Y$_4$HfSi$_3$O$_{14}$ (R-3m)
functional: DFT (r2SCAN)
average volume per atom: 11 Å^3/atom

BaSrCu$_2$As$_2$ (P-3m1)
functional: DFT (r2SCAN)
interband ε$_2$ at 3 eV: 9.8
interband ε$_2$ at 5 eV: 5.4

Ca2SnSe3 (P-3m1)
functional: r2SCAN+rVV10
√⟨u_c²⟩ of Ca at 298 K: 0.101 angstrom
rms vibrational amplitude of calcium in a direction perpendicular to c at 298 K: 0.095 angstrom
√⟨u_c²⟩ of Sn at 298 K: 0.139 angstrom
rms vibrational amplitude of tin in a direction perpendicular to c at 298 K: 0.123 angstrom
√⟨u_c²⟩ of Se at 298 K: 0.097 angstrom
rms vibrational amplitude of selenium in a direction perpendicular to c at 298 K: 0.095 angstrom

melt-quenched amorphous Ge$_{30}$S$_{28}$Te$_{26}$Se$_{16}$
functional: DFT (r2SCAN)
remark: a learned potential made the glass
low-frequency dielectric constant: 10.872

Ba$_3$N$_2$ (R-3c)
functional: DFT (r2SCAN)
magnetic moment: 0.0 μ_B/atom

AgSnGaF$_6$ (P312), at 5 GPa
functional: DFT (r2SCAN)
calculated min. direct gap: 3.132 eV

Y$_4$GePS$_2$ (P2/m)
functional: DFT (r2SCAN)
elastic shear modulus: 58.4 GPa
Young's modulus: 142 GPa
Poisson's ratio: 0.22
mass density: 4.75 g/cm^3
bulk modulus (K): 84.3 GPa
universal anisotropy index (5G_V/G$_R$ + K$_V$/K$_R$ − 6): 0.41

PdNi$_2$S$_4$ (I4$_1$/amd), neutral vacancy on the Ni sublattice ($\mathrm{V_{Ni}}$), supercell size: 28 atoms
functional: DFT (LDA)
density of states N(E) averaged over approximately E$_F$ ± 0.4 eV: 0.603 states/eV per atom

BaCa$_2$Mg$_2$In$_2$ (R-3m)
functional: hybrid DFT (HSE06)
remark: doubtful: it includes the strain energy of another functional's geometry
E$_f$: -0.3 eV atom⁻¹

gamma-GaSe
functional: r2SCAN+rVV10 and r2SCAN
ν of the strongest IR band: 213 cm^-1
integrated IR intensity (strongest peak): 258 km/mol
total infrared absorption intensity: 282 km/mol
highest polar longitudinal optical phonon frequency: 309 cm^-1

MoCr$_4$Ir (F-43m)
functional: DFT (r2SCAN)
D(E$_F$): 0.91 per eV per atom

1L-MoO$_3$/1L-ZrSSe
functional: HSE06 with r2SCAN's spin-orbit shift
remark: unreliable, as it has next to no gap
calculated band gap of ZrSSe: 1.376 eV
calculated band gap of MoO$_3$: 3.037 eV

AgCu2AsTe4 (I-42m)
functional: r2SCAN+rVV10
Ag-4d N(E$_F$) per eV per Ag atom: 0.041
Cu-3d N(E$_F$) per eV per Cu atom: 0.094
As-4s N(E$_F$) per eV per As atom: 0.064
As-4p N(E$_F$) per eV per As atom: 0.032
Te-5s N(E$_F$) per eV per Te atom: 0.004
Te-5p N(E$_F$) per eV per Te atom: 0.20

Li$_4$MoO$_5$ (P-1)
functional: DFT (r2SCAN)
phonon cutoff frequency: 861 cm^-1
highest long-wavelength LO phonon frequency ω$_{LO}$: 861 cm^-1
DOS-weighted average phonon frequency ω$_{av}$: 390 cm^-1
Θ$_D$ from the first moment of the phonon DOS: 748 K
largest frequency gap in the phonon band structure: 0 cm^-1
zero-point vibrational energy (ZPVE): 72.6 meV per atom

YSc$_4$AlN$_6$ (Cm), neutral vacancy on the Sc sublattice ($\mathrm{V_{Sc}}$) (site 4 of 4), supercell size: 24 atoms
functional: PBEsol+SOC
remark: doubtful: the moment doesn't fit the electron count, so bands are partly filled on this k-mesh
net spin magnetic moment per cell: 1.612 Bohr magnetons
highest spin magnetic moment among all atomic sites: 0.285 Bohr magnetons
magnitude of the largest atomic orbital magnetic moment: 0.001 Bohr magnetons

NaCaBiF6 (P3)
functional: DFT (r2SCAN)
average volume per atom: 13 Å^3/atom